DFT results

At the r²SCAN+rVV10 with HSE06 band edges level, Pm-3n Nb3Au(100) on Pnma P2O5(100) (remark: this method failed a lab check: a barrier's change between two metals on one substrate) shows an n-type barrier height of 0.71 eV and a p-type barrier height of 6.90 eV.
At the r²SCAN with HSE06 band edges level, Zr2Rh on top of H-terminated diamond (110) (remark: this method failed its lab check) shows an n-type barrier height of 4.48 eV and a p-type barrier height of 0.81 eV.